First-principles data

Ni4SnSb12 (No. 204) by DFT-r2SCAN -> energy above the ground-state hull 73 meV per atom, cohesive energy per atom 3.15 eV/atom, density of states at the Fermi energy 0.55 per eV per atom, γ_bare 22.1 mJ/(mol K²), mass per unit volume 7.62 g cm⁻³, E_form (SOC) -0.062 eV/atom
FeAs (No. 194) by DFT-r2SCAN -> energy above the ground-state hull 48 meV per atom, cohesive energy per atom 3.83 eV/atom, density of states at the Fermi energy 0.53 per eV per atom, γ_bare 2.48 mJ/(mol K²), mass per unit volume 7.20 g cm⁻³; vs measured: FeAs (phase not stated): density = 7.85 g/cm³ (298 K, orthorhombic crystals)